Q: What does r2SCAN give for Nb₃CrGa₂C₂ [P3m1, #156]?
A: The magnon bandwidth W is 294 meV.

Task: estimate the r²SCAN+U result for C15 EuIr₂.
Answer: magnon bandwidth W 31 meV

Q: What does r2SCAN give for Ti₂Te₃ [R3̄, #148]?
A: The magnon bandwidth W is 205 meV.

Q: What does r2SCAN give for BaMg₄Mn₆O₁₅ [Im3̄m, #229]?
A: The magnon bandwidth W is 157 meV.

Q: What does r2SCAN give for Ba₃LaFe₂O₉ [P3̄m1, #164]?
A: The magnon bandwidth W is 114 meV.